1. Zr3Ti3N in #1: DFT (r2SCAN) N(E) within ~0.4 eV of EF 0.966 states/eV per atom, mixing energy relative to Zr6N and Ti6N in the P-31m structure 41.86 meV/atom
2. Ni3AgAu2In6 in #148: DFT (PBEsol) N(E) within ~0.4 eV of EF 0.459 states/eV per atom, max. Γ phonon freq. (computed cell) 228.3 cm^-1, mixing energy relative to NiAuIn2 and NiAgIn2 in the P-3m1 structure 0.755 meV/atom
3. Zr4V2CN5 in #156: DFT (LDA) N(E) within ~0.4 eV of EF 0.459 states/eV per atom
4. Hf4ZrBN4 in I4/m: DFT (PBEsol) N(E) within ~0.4 eV of EF 0.251 states/eV per atom, mixing energy relative to Hf5BN4 and Zr5BN4 in the I4/m structure 1.071 meV/atom
5. MnNi3Ga2 in P-3m1, spins 120° spiral: AM05 N(E) within ~0.4 eV of EF 0.632 states/eV per atom, maximum local spin moment 3.263 μ_B
6. Ti3C2Si in #194, under an applied pressure of 1.5 GPa: hybrid DFT (HSE06) N(E) within ~0.4 eV of EF 0.249 states/eV per atom
7. Sr2SnGe2 in #127, neutral Va_Ge center, periodic cell with 30 atoms: r2SCAN+SOC N(E) within ~0.4 eV of EF 0.403 states/eV per atom
8. Rh2Ga2Ge in P-3m1, Al substituting for Ga, 1 in 12: DFT (r2SCAN) N(E) within ~0.4 eV of EF 0.469 states/eV per atom